ScSnSbS5 (P2_1/m); PET-MAD, harmonic, on a structure that the potential relaxed and DFT didn't; frequency of the softest zone-centre optic mode with a machine-learning interatomic potential (negative when imaginary) 35 cm-1; ML-potential frequency of the top Gamma-point phonon excluding the LO shift 345 cm-1; lowest phonon frequency at cell-doubling wavevectors from a machine-learning potential (negative if imaginary) 12 cm-1; imaginary soft-mode frequency from an ML potential (most negative value, 0 if none) 0 cm-1; upper limit of the phonon spectrum predicted by an ML potential 345 cm-1; MLIP-predicted mean phonon wavenumber 192 cm-1
TaCN3 (P6_3/m); PET-MAD, harmonic, on a structure that the potential relaxed and DFT didn't; frequency of the softest zone-centre optic mode with a machine-learning interatomic potential (negative when imaginary) 43 cm-1; ML-potential frequency of the top Gamma-point phonon excluding the LO shift 1525 cm-1; lowest phonon frequency at cell-doubling wavevectors from a machine-learning potential (negative if imaginary) 24 cm-1; imaginary soft-mode frequency from an ML potential (most negative value, 0 if none) 0 cm-1; upper limit of the phonon spectrum predicted by an ML potential 1531 cm-1; MLIP-predicted mean phonon wavenumber 600 cm-1
SnV2O7 (Pa-3); a learned potential, harmonic, on a structure that the potential relaxed and DFT didn't; frequency of the softest zone-centre optic mode with a machine-learning interatomic potential (negative when imaginary) 53 cm-1; ML-potential frequency of the top Gamma-point phonon excluding the LO shift 1072 cm-1; lowest phonon frequency at cell-doubling wavevectors from a machine-learning potential (negative if imaginary) -39 cm-1; imaginary soft-mode frequency from an ML potential (most negative value, 0 if none) -39 cm-1; upper limit of the phonon spectrum predicted by an ML potential 1073 cm-1
HgZnGeS4 (I-4); a learned potential, harmonic, on a structure that the potential relaxed and DFT didn't; frequency of the softest zone-centre optic mode with a machine-learning interatomic potential (negative when imaginary) 61 cm-1; ML-potential frequency of the top Gamma-point phonon excluding the LO shift 395 cm-1; lowest phonon frequency at cell-doubling wavevectors from a machine-learning potential (negative if imaginary) 36 cm-1; imaginary soft-mode frequency from an ML potential (most negative value, 0 if none) 0 cm-1; upper limit of the phonon spectrum predicted by an ML potential 422 cm-1; MLIP-predicted mean phonon wavenumber 214 cm-1
Sr3RuO5 (P4/mbm); PET-OMat, harmonic, on a structure that the potential relaxed and DFT didn't; frequency of the softest zone-centre optic mode with a machine-learning interatomic potential (negative when imaginary) 84 cm-1; ML-potential frequency of the top Gamma-point phonon excluding the LO shift 696 cm-1; lowest phonon frequency at cell-doubling wavevectors from a machine-learning potential (negative if imaginary) 52 cm-1; imaginary soft-mode frequency from an ML potential (most negative value, 0 if none) 0 cm-1; upper limit of the phonon spectrum predicted by an ML potential 696 cm-1; MLIP-predicted mean phonon wavenumber 260 cm-1
LaCd11Zn (C2/m), element: La; a learned potential, harmonic, on a structure that the potential relaxed and DFT didn't; frequency of the softest zone-centre optic mode with a machine-learning interatomic potential (negative when imaginary) 33 cm-1; ML-potential frequency of the top Gamma-point phonon excluding the LO shift 190 cm-1; lowest phonon frequency at cell-doubling wavevectors from a machine-learning potential (negative if imaginary) 32 cm-1; imaginary soft-mode frequency from an ML potential (most negative value, 0 if none) 0 cm-1; upper limit of the phonon spectrum predicted by an ML potential 204 cm-1; MLIP-predicted mean phonon wavenumber 93 cm-1